LaNpO$_{5}$ (C2/c, monoclinic) by r2SCAN shifted to the HSE06 gap => n(0) 2.08, high-frequency relative permittivity 4.33, optical constant n at 589 nm 2.16, birefringence in the long-wavelength limit 0.139, birefringence at a wavelength of 589 nm 0.140, constringence 17
MgV$_{2}$O$_{4}$ (C2/c, monoclinic) by r2SCAN+U shifted to the HSE06 gap => n(0) 2.11, high-frequency relative permittivity 4.47, optical constant n at 589 nm 2.24, birefringence in the long-wavelength limit 0.173, birefringence at a wavelength of 589 nm 0.270, constringence 8.2
PbSeBr$_{6}$ (R$\bar{3}$, rhombohedral) by r2SCAN shifted to the HSE06 gap with spin–orbit coupling => n(0) 2.79, high-frequency relative permittivity 7.80, optical constant n at 589 nm 3.62, birefringence in the long-wavelength limit 0.025, birefringence at a wavelength of 589 nm 0.115, photon energy hν at the 1 per micron onset of direct absorption 1.67 eV
Ag$_{2}$H$_{2}$P$_{2}$O$_{7}$ (Fddd, orthorhombic) by r2SCAN shifted to the HSE06 gap => n(0) 1.70, high-frequency relative permittivity 2.88, optical constant n at 589 nm 1.71, birefringence in the long-wavelength limit 0.021, birefringence at a wavelength of 589 nm 0.022, constringence 59
Fe$_{3}$Sb$_{4}$O$_{6}$F$_{6}$ (R3m, rhombohedral) by r2SCAN+U shifted to the HSE06 gap => n(0) 1.88, high-frequency relative permittivity 3.55, optical constant n at 589 nm 1.94, birefringence in the long-wavelength limit 0.002, birefringence at a wavelength of 589 nm 0.001, photon energy hν at the 1 per micron onset of direct absorption 3.43 eV
C$_{11}$H$_{7}$ClO$_{3}$ (P$\bar{1}$, triclinic) by r2SCAN+rVV10 shifted to the HSE06 gap => n(0) 1.83, high-frequency relative permittivity 3.34, optical constant n at 589 nm 1.88, birefringence in the long-wavelength limit 0.501, birefringence at a wavelength of 589 nm 0.569, constringence 20
Pr2Fe2O3S2 (I4/mmm) by r2SCAN shifted to the HSE06 gap => n(0) 2.29, high-frequency relative permittivity 5.23, optical constant n at 589 nm 2.37, birefringence in the long-wavelength limit 0.182, birefringence at a wavelength of 589 nm 0.230, constringence 19
RbCu$_{2}$H$_{3}$ (Cmcm, orthorhombic) by r2SCAN shifted to the HSE06 gap => n(0) 2.10, high-frequency relative permittivity 4.39, optical constant n at 589 nm 2.28, birefringence in the long-wavelength limit 0.442, birefringence at a wavelength of 589 nm 0.629, constringence 6.2